First-principles data

crystal; symmetry; method; remark; result
zinc blende AlP; -; GGA-PBEsol; -; "unit cell volume 163.8 Å³; number of formula units Z 4"
orthorhombic Pt6Ir4AlCo; Amm2, No. 38; GGA-PBEsol; not the ground state; unit cell volume (24 atoms) 341.8 Å³
trigonal SnSiGe2; P3m1, No. 156; PET-OMAD-S (machine-learned potential); -; "unit cell volume 98.71 Å³; number of formula units Z 1"
Hf4Mo; R-3m; PET-OMat-S (machine-learned potential); -; "unit cell volume (hexagonal axes) 310.8 Å³; number of atoms in the cell 15"
Ta2WRu; Fm-3m; HSE; -; "unit cell volume (16 atoms) 258.6 Å³; volume per atom 16.16 Å³"
cubic Na6Fe3(PO4)4; I-43d, No. 220; r2SCAN+U; -; unit cell volume (116 atoms) 1579 Å³
orthorhombic V4Co2Ni2Si3Ge; Fmm2, No. 42; GGA-PBE; -; "unit cell volume 655.7 Å³; number of formula units Z 4"
Ca3Ga2S6; R-3m; r2SCAN+rVV10; -; unit cell volume (hexagonal axes, Z = 3) 744.5 Å³
monoclinic Ba21P4S14; C2/m, No. 12; r2SCAN+rVV10; -; "unit cell volume 2860 Å³; number of formula units Z 2"
galena (PbS); Fm-3m; GGA-PBEsol; -; "unit cell volume 204.7 Å³; number of atoms in the cell 8; volume per atom 25.58 Å³"
tetragonal Li12TeMoN8; P-4m2, No. 115; GGA-PBEsol; -; unit cell volume (22 atoms) 217.9 Å³
rhombohedral K6Ni5F24; R-3m, No. 166; r2SCAN+U; -; "unit cell volume (hexagonal axes) 1461 Å³; number of formula units Z 3"
orthorhombic La3SiN; Pnma, No. 62; r²SCAN; -; "unit cell volume (Z = 4) 505.4 Å³; volume per atom 25.27 Å³"
monoclinic Ca2ZnSb2; C2/m, No. 12; r²SCAN; -; "unit cell volume 548.1 Å³; number of atoms in the cell 20; volume per atom 27.40 Å³"
hexagonal RbMnBr3; P63/mmc, No. 194; GGA-PBE; -; unit cell volume (10 atoms) 330.8 Å³
hcp Cd; P63/mmc, No. 194; GGA-PBE; -; unit cell volume (2 atoms) 45.25 Å³